Crystal	Symmetry	Case	Theory	Remark	Result	observed
orthorhombic CuLaCaGe$_3$	Fmmm	-	r2SCAN	-	nearest-neighbour Cu–Ge distance 2.32 Å; nearest-neighbour Ca–Ge distance 3.22 Å; nearest-neighbour La–Ge distance 3.26 Å	-
BaCrSbO6	P312	-	r2SCAN+U shifted to the HSE06 gap	-	calculated blueshift of the absorption onset from the bandgap 0.08 eV; E$_{onset}$ (direct absorption, α = 10/μm) 3.27 eV; direct absorption coefficient at 589 nm 0.00 per μm; η$_{max}$ of an ideal 0.5 μm thick solar cell (direct transitions only) 8.8 %	-
Zn2SbTi3O8	R-3m	+2% biaxial strain in the (10-10) plane	PBEsol	-	cell volume per atom 12 Å³ per atom	-
tetragonal CoTa	P4/mmm	in the unit cell of TaPd	PBEsol+DMFT	-	largest screened d-shell local moment in the paramagnetic phase 0.480 Bohr magnetons; highest instantaneous on-site magnetic moment of the d electrons 1.574 Bohr magnetons; quasiparticle mass enhancement 1/Z 1.639	-
GdPd2Ge2	I4/mmm	-	r2SCAN	-	unsigned quadrupole coupling constant (QCC) of Pd 29.3 MHz; frequency of the uppermost Pd NQR line 8.78 MHz; electric field gradient (EFG) V$_{zz}$ at germanium nuclei 4.84 ×10²¹ V/m²; quadrupole asymmetry parameter for germanium 0.02; unsigned quadrupole coupling constant (QCC) of Ge 22.9 MHz; frequency of the uppermost Ge NQR line 3.82 MHz	-
WSi$_2$ contact on O-terminated diamond(110)	-	-	r2SCAN	-	interface energy 0.01 J/m2	-
tetragonal Au$_4$V	I4/m	(101) facet, terminated by Au over Au and V	r2SCAN	-	outward displacement of the outermost Au atoms relative to the slab centre -0.07 Å	-
monoclinic AgSeBr$_4$	C2/c	-	r2SCAN+rVV10	-	Ag 4d partial density of states at the Fermi level per eV per Ag atom 0.17; Se 4p partial density of states at the Fermi level per eV per Se atom 0.66; Br 4p partial density of states at the Fermi level per eV per Br atom 0.21	-
L12 Pt$_3$Cr	Pm$\bar{3}$m	-3% biaxial strain parallel to (110)	WC	-	density of states within about 0.2 eV of the Fermi energy 1.063 states/eV per atom; average v$_F$ 3.378 10⁵ m/s; DOS spin polarization near E$_F$ 58.25 %; maximum site-projected spin moment 2.590 Bohr magnetons	unstrained Pt3Cr (Pm-3m): ordered moment 2.22 μB (for Cr, 300 K, ordered alloy)
tetragonal In$_2$YCa	P4/mmm	-	r2SCAN	-	reflectivity (450 nm) 64 %; reflectivity (550 nm) 62 %; reflectivity (633 nm) 59 %; reflectivity (650 nm) 59 %	-
monoclinic Tl$_2$LaAcSe$_2$S$_2$	P2/m	[010], [100] shear strain component = +0.75%	SevenNet-l3i5 (machine-learned potential)	-	strain-induced change in total energy 0.112 meV per atom; shearing stress 0.148 GPa	-
CoAlO3	R-3	at 600 K	r2SCAN+U	-	cubic anharmonic force as a percentage of the harmonic force at classical thermal displacements 16; Γ$_{4ph}$ as a percentage of Γ$_{total}$ for heat-carrying phonons 4; percentage of lattice thermal conductivity from wave-like tunnelling 3	-
hexagonal In$_2$CoTi$_6$	P$\bar{6}$2m	-	r2SCAN with spin–orbit coupling	-	MAE density 0.085 MJ/m³; MAE 0.028 meV per magnetic atom	-
ScSe2	C2/m	(10-1) surface	r2SCAN	-	surface energy per unit area 0.4 J/m2	-
trigonal Sn$_2$Ru$_3$Sc	P$\bar{3}$m1	-	r2SCAN	-	bulk modulus 190 GPa	-
tetragonal Ca$_3$Cs$_4$H$_{10}$	I4/mmm	-	r2SCAN	-	energy separation ΔE to the next valence band 0.00 eV	-
orthorhombic Hf$_2$SrN$_3$	Immm	neutral vacancy on the Sr sublattice, supercell of 30 atoms	r2SCAN	-	mean radial displacement of the defect's first coordination shell (positive outward) 0.122 Å; maximum host-atom displacement 0.208 Å	-
rhombohedral NbTi$_3$S$_8$	R$\bar{3}$m	-	r2SCAN+rVV10	-	modulus of rigidity 22.5 GPa; Young's modulus of elasticity 57.4 GPa; Poisson's ratio σ 0.27; ρ$_{calc}$ 3.44 g/cm^3; B 33.6 GPa; universal anisotropy index A^U 11	-
TlGeBrF6	P1	-	r2SCAN	-	electron density-of-states effective mass 0.56 m_e; 300 K effective density of conduction-band states N$_C$ 1.1e+19 cm⁻³; valence-band hole effective mass 18 m_e; hole DOS effective mass 22 m_e; valence-band effective DOS at room temperature 2.6e+21 cm⁻³; energy separation ΔE to the next valence band 0.37 eV	-
rhombohedral IrRh$_3$K$_4$S$_8$	R$\bar{3}$m	-	r2SCAN	-	E above hull 0.0 meV per atom; cohesion energy 4.08 eV per atom; ρ$_{calc}$ 4.75 g/cm^3; formation energy E$_f$ calculated with spin–orbit coupling (SOC) -0.929 eV per atom; atomization energy per atom with SOC 3.99 eV per atom	-
C10H8Br2Cl2N2Pt	P-1	-	rev-vdW-DF2	doubtful: it includes the strain energy of another functional's geometry	ΔE$_f$ -0.1 eV per atom	-
monoclinic Au$_2$MgSr$_2$	C2/m	-	r2SCAN	-	average QTAIM atomic volume of Sr 22.3 Å3; average QTAIM atomic volume of Mg 9.6 Å3; average QTAIM atomic volume of Au 43.5 Å3	-
R-3m Bi2Se3(0001) on P43212 Cu2S(102)	-	-	r2SCAN+rVV10	-	work per unit area to separate the interface into two free surfaces 0.513 J/m2; minimum atom–atom distance between film and substrate 2.43 Å; interface dipole -0.405 eV	-
cubic MgCa$_3$Se$_4$	P$\bar{4}$3m	-	r2SCAN	-	lattice thermal conductivity (κ$_{xx}$ + κ$_{yy}$ + κ$_{zz}$)/3 at room temperature 4.614 W m-1 K-1; orientation-averaged phonon thermal conductivity at room temperature for isotopically pure material 4.712 W m-1 K-1	-